First-principles data

- SrCa2Au6 (Immm): DFT-r2SCAN (remark: elastically unstable) C11 58.1 GPa, C12 46.6 GPa, C13 39.1 GPa, C22 101 GPa, C23 51.6 GPa, C33 137 GPa
- Pd3AuBi2Sb6 (R-3): DFT-r2SCAN C11 131 GPa, C12 63.9 GPa, C13 70.4 GPa, C33 120 GPa, C44 42.5 GPa, C14 10.6 GPa
- AgMoF6 (P-1): r2SCAN+U C24 3.7 GPa, C25 3.8 GPa, C26 -0.5 GPa, C34 -1.0 GPa, C35 -0.5 GPa, C36 0.2 GPa
- Ta3Ga2 (P4/mbm): DFT-r2SCAN C11 354 GPa, C12 123 GPa, C13 140 GPa, C33 297 GPa, C44 150 GPa, C66 113 GPa
- Zn(BF4)2 (C2/m): r2SCAN+rVV10 C44 13.8 GPa, C55 19.3 GPa, C66 6.3 GPa, C15 -10.4 GPa, C25 -4.4 GPa, C35 -4.3 GPa
- Cs2KAl3F12 (R-3m): DFT-r2SCAN (remark: elastically unstable) C11 114 GPa, C12 37.2 GPa, C13 21.7 GPa, C33 57.5 GPa, C44 -9.2 GPa, C14 -5.9 GPa
- S (Cc): r2SCAN+rVV10 (remark: elastically unstable) C44 0.5 GPa, C55 4.7 GPa, C66 -3.3 GPa, C15 0.4 GPa, C25 0.2 GPa, C35 -4.7 GPa
- Zr2CuC (Cmcm): DFT-r2SCAN C11 281 GPa, C12 97.0 GPa, C13 80.1 GPa, C22 247 GPa, C23 84.7 GPa, C33 324 GPa
- Ca6Au5Ga (Immm): DFT-r2SCAN C44 25.2 GPa, C55 18.7 GPa, C66 25.2 GPa
- MnFeP4O12 (C2/c): r2SCAN+U C11 76.9 GPa, C12 38.8 GPa, C13 42.8 GPa, C22 129 GPa, C23 60.8 GPa, C33 88.1 GPa
- Ca2Al3Ge (R-3m): DFT-r2SCAN C11 129 GPa, C12 30.4 GPa, C13 35.3 GPa, C33 100 GPa, C44 48.0 GPa, C14 0.9 GPa
- CsLiSO3·2H2O (Cm): DFT-r2SCAN C46 1.6 GPa
- Ba4Ga3Si (Pmm2): DFT-r2SCAN C11 58.8 GPa, C12 15.3 GPa, C13 11.6 GPa, C22 52.2 GPa, C23 20.2 GPa, C33 29.5 GPa
- TaP4S5Cl5 (P-1): r2SCAN+rVV10 C24 0.9 GPa, C25 -3.1 GPa, C26 1.0 GPa, C34 1.5 GPa, C35 2.5 GPa, C36 0.2 GPa
- CuP2O6 (C2/c): DFT-r2SCAN C11 56.6 GPa, C12 8.5 GPa, C13 37.0 GPa, C22 74.9 GPa, C23 14.5 GPa, C33 66.0 GPa
- Ta4Ru5Rh (C2/m): DFT-r2SCAN C11 416 GPa, C12 216 GPa, C13 186 GPa, C22 408 GPa, C23 209 GPa, C33 435 GPa
- Zr2Fe3Ni (R-3m): DFT-r2SCAN C11 237 GPa, C12 97.0 GPa, C13 83.3 GPa, C33 284 GPa, C44 67.1 GPa, C14 1.3 GPa
- TlCu2IBr2 (P21/m): r2SCAN+rVV10 C44 14.4 GPa, C55 8.4 GPa, C66 13.1 GPa, C15 2.0 GPa, C25 -0.3 GPa, C35 -0.4 GPa
- Na4ReN3 (Cc): DFT-r2SCAN C44 20.1 GPa, C55 20.4 GPa, C66 18.5 GPa, C15 10.6 GPa, C25 6.5 GPa, C35 0.1 GPa
- Sc5Ir6Zn (Immm): DFT-r2SCAN C44 93.0 GPa, C55 70.0 GPa, C66 92.4 GPa
- CuPdO3 (Cmmm): DFT-r2SCAN (remark: elastically unstable) C44 -8.2 GPa, C55 46.3 GPa, C66 94.8 GPa
- Y3Rh2Cu (P4/mmm): DFT-r2SCAN C11 136 GPa, C12 91.1 GPa, C13 70.3 GPa, C33 149 GPa, C44 35.7 GPa, C66 33.5 GPa
- InSiSe3 (P-31m): r2SCAN+rVV10 C11 109 GPa, C12 33.9 GPa, C13 9.1 GPa, C33 32.3 GPa, C44 7.6 GPa, C15 2.0 GPa
- AgZn2WO6 (C2/m): DFT-r2SCAN C46 -20.4 GPa
- LiLa4AuO8 (Cmmm): DFT-r2SCAN C11 271 GPa, C12 62.4 GPa, C13 62.4 GPa, C22 209 GPa, C23 62.6 GPa, C33 270 GPa
- Ba3In2MoO9 (Immm): DFT-r2SCAN C44 75.8 GPa, C55 77.3 GPa, C66 72.1 GPa
- CaIn2Ge (P4/mmm): DFT-r2SCAN C11 82.7 GPa, C12 38.5 GPa, C13 32.9 GPa, C33 74.7 GPa, C44 21.8 GPa, C66 28.4 GPa
- La6SnSb2Te3 (C2/m): r2SCAN+rVV10 C11 132 GPa, C12 16.8 GPa, C13 20.8 GPa, C22 98.4 GPa, C23 57.5 GPa, C33 91.5 GPa
- RbIn3Cr2O8(OH)6 (R-3m): DFT-r2SCAN C11 102 GPa, C12 29.6 GPa, C13 16.6 GPa, C33 45.3 GPa, C44 20.6 GPa, C14 0.2 GPa
- CaTi(SO4)3 (R3c): DFT-r2SCAN C11 89.3 GPa, C12 32.8 GPa, C13 65.3 GPa, C33 88.5 GPa, C44 52.5 GPa, C14 -20.5 GPa
- Mg3Rh2Au (Cmmm): DFT-r2SCAN C44 78.3 GPa, C55 77.4 GPa, C66 54.6 GPa
- Sc6Ag5In (Cmmm): DFT-r2SCAN C44 52.7 GPa, C55 54.9 GPa, C66 22.7 GPa